Simulation summary

We ran DFT (r2SCAN) on antifluorite Mg2Sn and found that its volume of the unit cell is 309.0 Å³, its number of formula units Z is 4 and its volume per atom is 25.75 Å³. When CrVS3 in R-3, rhombohedral is calculated with DFT (r2SCAN), the unit cell volume (hexagonal axes, Z = 6) is 511.2 Å³ and the volume per atom is 17.04 Å³. When LiLaCu2P2 in P-3m1 is calculated with AM05, the cell volume (Z = 1) is 93.75 Å³. When Ru3RhCo3 in R3m, rhombohedral is calculated with DFT (r2SCAN) (remark: doubtful), the volume of the unit cell (hexagonal axes) is 267.0 Å³ and the number of formula units Z is 3.